At the DFT (r2SCAN) level, KSr3BiO6 (space group C2/c, #15) shows a D_calc of 5.57 g/cm3, an energy above the lowest-energy combination of other phases of 20 meV atom⁻¹ and an atomisation energy per atom of 4.58 eV atom⁻¹.
At the DFT (PBE) level, Zr3W2Ir3 (space group P63/mcm, #193) shows a D_calc of 13.96 g/cm3, an energy above the lowest-energy combination of other phases of 116 meV atom⁻¹, an atomisation energy per atom of 7.72 eV atom⁻¹ and an electronic DOS g(EF) of 0.65 per eV per atom.
According to DFT (r2SCAN), LaIr2B (space group Cmcm, #63) has a D_calc of 13.32 g/cm3, an energy above the lowest-energy combination of other phases of 97 meV atom⁻¹, an atomisation energy per atom of 6.82 eV atom⁻¹ and an electronic DOS g(EF) of 0.13 per eV per atom.
According to DFT (PBE), Mg2(BH4)3H (space group R32, #155) has a D_calc of 0.55 g/cm3, an energy above the lowest-energy combination of other phases of 9 meV atom⁻¹ and an atomisation energy per atom of 3.06 eV atom⁻¹.
According to DFT (r2SCAN), Rb6TlPb8 (space group R-3, #148) has a D_calc of 5.69 g/cm3, an energy above the lowest-energy combination of other phases of 46 meV atom⁻¹, an atomisation energy per atom of 2.21 eV atom⁻¹ and an electronic DOS g(EF) of 0.12 per eV per atom.
According to DFT (PBE), foordite tin niobate has a D_calc of 5.49 g/cm3, an energy above the lowest-energy combination of other phases of -18 meV atom⁻¹ and an atomisation energy per atom of 6.36 eV atom⁻¹.
At the DFT (PBE) level, BaNi2Si2 (space group Cmcm) shows a D_calc of 5.17 g/cm3, an energy above the lowest-energy combination of other phases of -42 meV atom⁻¹, an atomisation energy per atom of 4.67 eV atom⁻¹ and an electronic DOS g(EF) of 0.34 per eV per atom.
At the DFT (r2SCAN) level, NiMnSe2 (space group P-3m1) shows a D_calc of 6.33 g/cm3 and an atomisation energy per atom of 3.87 eV atom⁻¹.